Calculated properties

Q: What does DFT-r2SCAN give for Ca1 O6 Ru2 (Pnma, #62)?
A: The unit-cell volume (36 atoms) is 417.2 Å³.

Task: estimate the DFT-PBEsol result for Mn1 Os1 Ta2 (P4/mmm, #123).
Answer: conventional cell volume 59.26 Å³ and number of formula units Z 1

Q: What does DFT-PBE give for Ca4 O6 Pt1 (R-3c, #167)?
A: The volume of the conventional unit cell (hexagonal axes, Z = 6) is 871.9 Å³.

Task: estimate the PET-OMat-S (machine-learned potential) result for Cr2 Si2 Th1 (I4/mmm, #139).
Answer: unit cell volume (10 atoms) 172.0 Å³ and volume per atom 17.20 Å³

Task: estimate the DFT-r2SCAN result for Li3CuZn5 (P-3m1).
Answer: unit cell volume 268.9 Å³ and number of atoms in the cell 18

Task: estimate the DFT-r2SCAN result for Mn11 Sb8 (Pmn21, #31).
Answer: unit cell volume (Z = 4) 1528 Å³ and volume per atom 20.10 Å³

Q: What does r²SCAN+rVV10 give for Br8 Tl2 Zn1 (C2/m, #12)?
A: The cell volume V is 706.4 Å³ and the number of formula units Z is 2.

Task: estimate the DFT-r2SCAN result for B3 Cr1 (R-3m, #166).
Answer: unit cell volume (hexagonal axes) 189.6 Å³, number of formula units Z 6 and volume per atom 7.899 Å³

Q: What does DFT-r2SCAN give for trigonal KLiSO4?
A: The conventional cell volume (14 atoms) is 196.8 Å³ and the volume per atom is 14.06 Å³.

Q: What does rigid-ion Morse (force field) give for high-temperature BaSiO3?
A: The conventional cell volume (Z = 4) is 329.2 Å³.

Task: estimate the DFT-r2SCAN result for Ba1 Cu1 (P63/mmc, #194).
Answer: unit-cell volume 286.9 Å³ and number of formula units Z 4

Task: estimate the r²SCAN+rVV10 result for S19 Tm10 (P42/n, #86).
Answer: unit-cell volume (58 atoms) 1116 Å³ and volume per atom 19.25 Å³

Task: estimate the r²SCAN+rVV10 result for CsSnI3 (P63/mmc).
Answer: unit cell volume (Z = 4) 924.8 Å³

Q: What does DFT-PBEsol give for RuRh2Ag (P3m1)?
A: The unit cell volume (Z = 1) is 56.99 Å³.

Task: estimate the DFT-r2SCAN result for BeHgS2 (Pmn21).
Answer: unit-cell volume 154.6 Å³ and number of atoms in the cell 8

Task: estimate the DFT-PBEsol result for Au1 Br6 Cs2 In1 (P4/mmm, #123).
Answer: volume of the conventional unit cell 327.2 Å³ and number of atoms in the cell 10